compound; theory; remark; result
tetragonal AlGaAs2(112) [zincblende (110)]/tetragonal ZnGeAs2(110), coincidence cell 2; r2SCAN+rVV10; -; "separation work 1.73 J m-2; closest atomic contact across the interface 2.41 Å; interface dipole barrier -0.07 eV"
In(101) on Ta-ended TaN(0001) (tungsten carbide structure); r2SCAN+rVV10; -; "ideal work of separation (W_sep) 3.03 J m-2; interfacial work of adhesion (bounded above by 2γ of the metal) 1.03 J m-2; Young's contact angle 0 °; interfacial spacing d 2.45 Å"
trigonal Ge2As2Te5(0001)/cubic SrF2(111); r2SCAN+rVV10; -; "separation work 0.271 J m-2; minimum distance across the interface d_min 3.67 Å; potential step due to the interface dipole -0.0648 eV"
trigonal Ta2C(0001)/trigonal HfTe2(0001); r2SCAN+rVV10; -; "separation work 1.58 J m-2; minimum distance across the interface d_min 2.77 Å; contact potential difference 0.232 eV"
face-centered cubic Ag(100)/orthorhombic LaOS(201); r2SCAN+rVV10; this method failed a lab check: work of separation; separation work 0.748 J m-2
orthorhombic Ca2Ge(011)/cubic CuI(110); r2SCAN+rVV10; -; "separation work 1.31 J m-2; minimum distance across the interface d_min 2.33 Å; potential step due to the interface dipole -1.66 eV"
cubic Ge(110)/orthorhombic CaZrO3(001), coincidence cell 2; r2SCAN+rVV10; -; "separation work 1.31 J m-2; minimum distance across the interface d_min 1.91 Å; potential step due to the interface dipole 1.76 eV"
cubic SrZrO3(100)/tetragonal CaO2(001); r2SCAN+rVV10; -; "separation work 0.830 J m-2; minimum distance across the interface d_min 2.32 Å; potential step due to the interface dipole -1.04 eV"
t-HfO2(001)/hexagonal BN(0001); r2SCAN+rVV10; -; "separation work 0.329 J m-2; minimum distance across the interface d_min 2.92 Å; potential step due to the interface dipole 0.143 eV"
orthorhombic SrSnO3(001)/cubic BP(110); r2SCAN+rVV10; -; "separation work 2.68 J m-2; minimum distance across the interface d_min 1.45 Å; potential step due to the interface dipole -1.39 eV"
orthorhombic CaBr2(010)/tetragonal CuInSe2(101); r2SCAN+rVV10; -; "separation work 0.433 J m-2; minimum distance across the interface d_min 2.77 Å; potential step due to the interface dipole 0.172 eV"
Mn5Si3-type Y5Si3(0001)/hexagonal MoS2(0001); r2SCAN+rVV10; this method failed a lab check: work of separation; separation work 1.24 J m-2
tetragonal Ta4N5(100)/face-centered cubic Au(110), coincidence cell 2; r2SCAN+rVV10; -; "separation work 2.17 J m-2; minimum distance across the interface d_min 2.64 Å; contact potential difference -1.63 eV"
cubic SrSe(100)/cubic perovskite RbCaF3(100); r2SCAN+rVV10; -; "separation work 0.774 J m-2; minimum distance across the interface d_min 2.61 Å; potential step due to the interface dipole 1.31 eV"
rhombohedral ZnPtF6(01-12)/HfO2(010) [Pbca]; r2SCAN+rVV10; -; "separation work 1.56 J m-2; minimum distance across the interface d_min 1.93 Å; potential step due to the interface dipole 1.25 eV"
cubic MgPd(110)/hexagonal MoS2(0001); r2SCAN+rVV10; this method failed a lab check: work of separation; separation work 0.91 J m-2
hexagonal MoC(10-10)/tetragonal ZnGa2Te4(100); r2SCAN+rVV10; this method failed a lab check: work of separation; separation work 1.00 J m-2
face-centered cubic Pd(100)/orthorhombic PtSi(011); r2SCAN+rVV10; -; "separation work 3.85 J m-2; minimum distance across the interface d_min 2.23 Å; contact potential difference 0.132 eV"
cubic LiI(100)/tetragonal Cu2CdGeSe4(001); r2SCAN+rVV10; -; "separation work 0.396 J m-2; minimum distance across the interface d_min 2.77 Å; potential step due to the interface dipole -0.369 eV"
YAlO3(001) (orthorhombic perovskite structure) with a Ga(010) overlayer; r2SCAN+rVV10; this method failed a lab check: a work of adhesion's change between two substrates; "ideal work of separation (W_sep) 1.11 J m-2; interfacial work of adhesion (bounded above by 2γ of the metal) 1.11 J m-2; Young's contact angle 99 °"
α-SrTa2O6(001)/tetragonal CdZnTe2(100) [zincblende (110)]; r2SCAN+rVV10; -; "separation work 0.441 J m-2; minimum distance across the interface d_min 2.36 Å; potential step due to the interface dipole -0.570 eV"
hexagonal InN(11-20)/zircon-type TaBO4(100); r2SCAN+rVV10; -; "separation work 1.12 J m-2; minimum distance across the interface d_min 2.09 Å; potential step due to the interface dipole -0.88 eV"
tetragonal MoO2(100)/hexagonal GaN(10-10); r2SCAN+rVV10; this method failed a lab check: work of separation; separation work 0.810 J m-2
cubic Rb3AuO(100)/TiO2(112) [I41/amd]; r2SCAN+rVV10; -; "separation work 1.59 J m-2; minimum distance across the interface d_min 1.71 Å; potential step due to the interface dipole -3.16 eV"
face-centered cubic Ag(111)/cubic BeS(110); r2SCAN+rVV10; this method failed a lab check: work of separation; separation work 0.502 J m-2
hexagonal Zn(0001)/α-Ta(111); r2SCAN+rVV10; -; "separation work 3.23 J m-2; minimum distance across the interface d_min 2.60 Å; contact potential difference 0.502 eV"
LiCl(110) (rock salt structure) with an Al(111) overlayer; r2SCAN+rVV10; this method failed a lab check: a work of adhesion's change between two substrates; "ideal work of separation (W_sep) 0.33 J m-2; interfacial work of adhesion (bounded above by 2γ of the metal) 0.33 J m-2; Young's contact angle 133 °"
rhombohedral MoS2(0001)/tetragonal Zn3P2(101); r2SCAN+rVV10; -; "separation work 0.40 J m-2; minimum distance across the interface d_min 2.50 Å; potential step due to the interface dipole 0.08 eV"
TaN-ended TaN(0001) (ε-TaN structure) with a Mo(110) overlayer; r2SCAN+rVV10; -; "ideal work of separation (W_sep) 3.88 J m-2; interfacial work of adhesion (bounded above by 2γ of the metal) 3.88 J m-2; Young's contact angle 81 °; interfacial spacing d 1.91 Å"
R-3m RbNdS2(0001) on P63/mmc WSe2(0001); r2SCAN+rVV10; -; "separation work 0.19 J m-2; minimum distance across the interface d_min 3.46 Å; potential step due to the interface dipole -1.51 eV"
cubic ZrRh3(111)/face-centered cubic Rh(111); r2SCAN+rVV10; -; "separation work 5.27 J m-2; minimum distance across the interface d_min 2.68 Å; contact potential difference -0.612 eV"
Ag(111) on Ti2N(111) (anti-rutile structure); r2SCAN+rVV10; -; "ideal work of separation (W_sep) 2.09 J m-2; interfacial work of adhesion (bounded above by 2γ of the metal) 2.09 J m-2; Young's contact angle 46.3 °; interfacial spacing d 2.40 Å"